DFT (r2SCAN) run on karrooite (MgTi2O5) (space group Cmcm), (001) surface, ending in half a plane of MgO over O, from the bulk band edges finished: surface ionization energy = 6.3 eV
r2SCAN+rVV10 run on Cs2Pd2ThTe4 (space group C2/m) finished: field gradient Vzz (Cs) = -6.72 ×10²¹ V/m², field gradient's asymmetry (Cs) = 0.24, quadrupole coupling size (Cs) = 0.557 MHz, highest NQR line (Cs) = 0.119 MHz, field gradient Vzz (Pd) = -9.21 ×10²¹ V/m², field gradient's asymmetry (Pd) = 0.92
r2SCAN+rVV10 run on La₂OSe₂ (space group #36) finished: electrons per atom (filled shells, Se 4p) = 4.6, band centre from the valence band top (filled shells, Se 4p) = -1.37 eV
r2SCAN+rVV10 run on amorphous germanium-arsenic-selenium (15 at.% Ge, 34 at.% As and 51 at.% Se) (remark: a learned potential made the glass; this method failed its lab check; its conductivities tend to be low) finished: Allen-Feldman thermal conductivity (100 K) = 0.134 W/(m K), Allen-Feldman thermal conductivity (150 K) = 0.143 W/(m K), Allen-Feldman thermal conductivity (200 K) = 0.147 W/(m K), Allen-Feldman thermal conductivity (250 K) = 0.149 W/(m K), Allen-Feldman thermal conductivity (400 K) = 0.151 W/(m K), Allen-Feldman thermal conductivity (500 K) = 0.152 W/(m K)
r2SCAN with HSE06 band edges run on monoclinic sodium metathioantimonite (space group #15), Sbᵢ defect (remark: further charges may be stable) finished: transition level above valence band (0/-1) = 0.69 eV, transition level below conduction band (0/-1) = 0.88 eV
DFT (r2SCAN) run on TiVN₂ (space group #123) finished: thermal pressure at 300 K (a) = 4.1 MPa/K, thermal pressure at 300 K (b) = 4.1 MPa/K, thermal pressure at 300 K (c) = 7.1 MPa/K
r2SCAN+rVV10 run on SbN₂Te₂ (space group #12) finished: plasma frequency = 2.59 eV, rms Fermi velocity = 4.59 ×10⁵ m/s, resistivity times mean free path = 37.9 ×10⁻¹⁶ Ω m², lowest plasma frequency = 0.11 eV, highest plasma frequency = 3.19 eV, resistivity times mean free path along best axis = 25.0 ×10⁻¹⁶ Ω m²
DFT (r2SCAN) run on MgPd₃H (space group #221) finished: absorption of a small sphere in water (400 to 700 nm) = 17 μm²/μm³, absorption of a small sphere in water (700 to 1350 nm) = 7.2 μm²/μm³